| formula | symmetry | system | measured | theory | remark | result |
|---|---|---|---|---|---|---|
| PdRh4Ru2 | No. 166 | - | - | r²SCAN | - | shortest Ru–Rh bond length 2.63 angstrom; minimum Pd–Pd interatomic distance 2.69 angstrom |
| P41212 TeO2(101) on P3121 GaAsO4(0001) | - | - | - | r2SCAN+rVV10 | - | work of separation per unit area 1.28 J m⁻²; shortest nearest-neighbour distance across the interface 1.85 angstrom |
| BiS6Sb3 | No. 8 | at 1 GPa | - | PET-OMAD-S+D3(BJ) (machine-learned potential) | - | frequency of the lowest Γ-point optical mode (negative values denote imaginary frequencies) 52.15 1/cm |
| AsCdNa | No. 62 | - | - | r²SCAN | - | formation energy from the elements -0.5 eV/atom |
| AgBr6GdNa2 | No. 5 | - | - | r2SCAN+rVV10 | - | calculated band gap 2.5 eV |
| Sb5Sm3Ti | No. 193 | - | - | r2SCAN+rVV10 | - | avg. Bader vol. (Sm) 19.6 Å^3; avg. Bader vol. (Ti) 12.0 Å^3; avg. Bader vol. (Sb) 32.3 Å^3 |
| Ca3CuPt3 | No. 63 | - | - | r²SCAN | - | C44 37.5 GPa; C55 28.6 GPa; C66 32.0 GPa |
| C15 Fe2Zr | - | - | formation enthalpy = -75 kJ/mol | r²SCAN | - | formation energy from the elements -0.2 eV/atom |
| ordered Mg0.8Zn0.2S | No. 166 | - | - | r²SCAN | - | m_e* 0.38 m_e |
| BaAu2F8 | I-4 | - | - | r²SCAN | - | ab-plane effective electron mass 11 m_e; effective electron mass in the c direction 30 m_e |
| tetragonal Ir3Si(101)/perovskite YScO3(110) interface | - | - | - | r2SCAN+rVV10 | this method failed a lab check: work of separation | work of separation per unit area 1.86 J m⁻² |
| CrFeP2 | No. 26 | - | - | r²SCAN | - | C11 235 GPa; C12 78.2 GPa; C13 60.7 GPa; C22 339 GPa; C23 84.6 GPa; C33 336 GPa |
| MgPd8Sb2 | No. 71 | - | - | r²SCAN | - | real part of the dielectric constant at a wavelength of 633 nm -8.0; absorptive part ε_2 of the complex permittivity for 633 nm light 20 |
| Ag2K2O6Te | No. 12 | - | - | r2SCAN shifted to the HSE06 gap | - | calculated absorption onset relative to the band gap 0.08 eV; direct-transition absorption onset at α = 10 × 10⁴ cm⁻¹ 2.06 eV; theoretical maximum power conversion efficiency of a 0.5 μm thick solar cell from direct absorption 20.5 % |
| SScSe | No. 12 | at T = 600 K | - | r²SCAN | - | median phonon MFP for thermal transport 11 nm; median v_g of heat-carrying phonons 2.4 km/s; median relaxation time of heat-carrying phonons 5.1 ps |
| wurtzite SZn | No. 186 | S_Zn | - | DD-RSH-CAM | - | emission bandwidth at room temperature for hole capture by a center of charge -1 0.56 eV |
| S28Si4SnY12 | No. 1 | - | - | r²SCAN | - | Pugh's ductility index (B/G) 2.06; longitudinal sound velocity 5.46 km/s; transverse acoustic velocity 2.96 km/s; mean sound speed 3.31 km/s; T_Debye 355 K; lower limit of lattice thermal conductivity 0.82 W m⁻¹ K⁻¹ |
| In2O3 | No. 12 | - | - | r²SCAN | - | frequency of the lowest Γ-point optical mode (negative values denote imaginary frequencies) 67.15 1/cm |
| ordered Sc0.5In0.5N | No. 1 | Cu_i[0], calculated in a cell of 24 atoms | - | PBEsol | doubtful: it relaxed to a cell whose proportions differ from the given one's by over 8% | calculated widest band gap in the vicinity of the Fermi level 1.422 eV; calculated gap between the highest occupied and lowest unoccupied levels 0.000 eV |
| CCl3Gd3 | No. 214 | - | - | r²SCAN | - | average on-site force constant of Gd 140 N/m; average on-site force constant of C 95 N/m; average on-site force constant of Cl 73 N/m |
| Ir3Ru3V2 | No. 166 | +5.4% [0001]/[11-20] shear strain | - | PBEsol | - | calculated band gap 0.0 eV |
| CClO2Si | No. 12 | - | - | SevenNet-0 (machine-learned potential) | - | bulk modulus K 7 GPa |
| MoNi5 | No. 189 | - | - | r²SCAN | - | d(log moment)/d(log volume) 10.9; bulk modulus of elasticity 242 GPa |
| ZrTeS4 | P2/m | +3.6% shear strain between [100] and [010] | - | LDA | - | energy difference ΔE with respect to the unstrained lattice 1.275 meV atom⁻¹; τ 0.510 GPa |
| BaGeS4Si | No. 11 | K_Ba, under the most favorable growth conditions for the defect | - | r2SCAN+rVV10 with HSE06 band edges | further charges may be stable | defect formation energy of the 0 charge state for E_F at the valence band edge 1.00 eV; defect formation energy of the -1 charge state for E_F at the valence band edge 1.73 eV |
| WMo2 | Fmmm | - | - | r²SCAN | - | modulus of rigidity (G) 139 GPa; tensile modulus 359 GPa; Poisson's ratio ν 0.29; crystal density 13.2 g cm⁻³; bulk modulus of elasticity 288 GPa; Ranganathan–Ostoja-Starzewski anisotropy index 0.14 |
| monoclinic Bi2Se3O10(100)/orthorhombic MoO3(100) interface | - | - | - | r2SCAN+rVV10 | - | work of separation per unit area 0.279 J m⁻²; shortest nearest-neighbour distance across the interface 2.79 angstrom; interfacial dipole 0.0177 eV |
| CrF8Na2 | No. 12 | - | - | r²SCAN | - | ΔE to next VB (same spin) 0.17 eV |
| CaRu2Si2Y | No. 99 | - | - | r²SCAN | - | V_zz at the Ca nucleus -1.59 ×10²¹ V/m²; EFG asymmetry (Ca) 0.00; modulus of the calcium nuclear quadrupole coupling e²Qq/h 1.57 MHz; highest-frequency Ca NQR line 0.336 MHz; V_zz at the Y nucleus -2.02 ×10²¹ V/m²; EFG asymmetry (Y) 0.00 |
| amorphous Si49Ta45Al6 oxide | - | - | - | a learned potential | - | density (d) 4.364 g cm⁻³; number density n 63.645 atoms/nm³; mean cationic coordination number 4.547 |
| Sc3IrCu2Al3 | P-62m | - | - | r²SCAN | - | ħω_p 3.67 eV; Fermi velocity v_F (rms) 3.38 ×10⁵ m/s; resistivity–mean free path product (ρλ) 13.3 ×10⁻¹⁶ Ω m²; min. plasma freq. 3.16 eV; largest principal value of ω_p 4.52 eV; figure of merit ρλ along the optimal transport axis 8.22 ×10⁻¹⁶ Ω m² |
| Sb(0001) on Li2SiO3(100) | - | - | - | r2SCAN+rVV10 | this method failed a lab check: a work of adhesion's change between two substrates | interface separation energy 0.24 J m⁻²; work of adhesion (limited to the metal's work of cohesion) 0.24 J m⁻²; Young–Dupré contact angle 101 degrees |